Task: estimate the DFT (PBEsol) result for MgZnSSe (space group P3m1) (-1% biaxial strain in the (0001) plane).
Answer: perpendicular strain ε⊥ along the (0001) normal 0.730 %

Task: estimate the DFT (PBE) result for NaYF4 (space group P1).
Answer: crystallographic density Dx 4.14 g cm⁻³, energy above the convex hull of competing phases 4 meV/atom and cohesive energy per atom 5.33 eV atom⁻¹
In experiments on NaYF4 (β, fluorite structure, Fm-3m), the density is 3.87 g/cm³ (298 K).

Q: What does DFT (r2SCAN) give for Os1 Pt1 Sc2 (space group Fm-3m)?
A: The crystallographic density Dx is 11.70 g cm⁻³, the cohesive energy per atom is 6.38 eV atom⁻¹ and the density of states at the Fermi level is 0.21 per eV per atom.

Q: What does vdW-DF3-opt2 give for Au1 Cl7 Er2 (space group C2)?
A: The crystallographic density Dx is 4.56 g cm⁻³ and the energy above the convex hull of competing phases is 83 meV/atom.

Q: What does GW (G0W0@LDA) give for ordered In0.5Ga0.5P (space group P3m1) (+0.8% biaxial strain in the (0001) plane)?
A: The calculated band gap is 0.96 eV.
In experiments on unstrained In0.5Ga0.5P (phase not stated), the band gap is 1.8 eV.

Task: estimate the DFT (r2SCAN) result for Au (+2% biaxial strain in the (001) plane).
Answer: ρph(300 K) in the ab plane 2.934 uOhm cm, c-axis ρe-ph at 300 K 2.866 uOhm cm, electron-phonon coupling strength λ 0.211 and electronic mean free path at T = 300 K 30.32 nm
Experiment gives unstrained Au (Fm-3m) a resistivity of 2.35 μΩ cm (DC), a resistivity of 2.3 μΩ cm (bonding wire) and an electron–phonon coupling constant of 0.13 (femtosecond pump-probe reflectivity).

Q: What does DFT (PBEsol) give for K5Na3S4 (space group P-43m)?
A: The average volume per atom is 29.5 Å³ per atom.

Q: What does DFT (r2SCAN) give for NiAs-type IrSn (no spin)?
A: The crystallographic density Dx is 13.30 g cm⁻³, the cohesive energy per atom is 5.45 eV atom⁻¹ and the density of states at the Fermi level is 0.368 per eV per atom.